DFT results

We ran r²SCAN on Ba2SrTi3O9 (space group Cmm2) and found that its n (E ∥ a) is 2.385, its n_b is 2.383 and its refractive index n_c (E ∥ c) is 2.265.
When SeS2 (selenium disulphide) (space group C2) is calculated with r²SCAN, the refractive index with the optical electric field at polar angle 62° from the z-axis and azimuthal angle 0° from the x-axis is 2.002, the n_b is 2.110 and the refractive index with the optical electric field at polar angle 28° from the z-axis and azimuthal angle 180° from the x-axis is 3.063.
We ran r²SCAN on huntite-type yttrium gallium borate and found that its refractive index for light polarized perpendicular to the c axis is 1.851 and its refractive index n_c (E ∥ c) is 1.769.
When ordered MgSnAs0.5P1.5 (space group C2) is calculated with r²SCAN and r²SCAN+rVV10, the refractive index n_c (E ∥ c) is 2.870, the n_b is 2.874 and the refractive index with the optical electric field at polar angle 64° from the z-axis and azimuthal angle 0° from the x-axis is 2.976.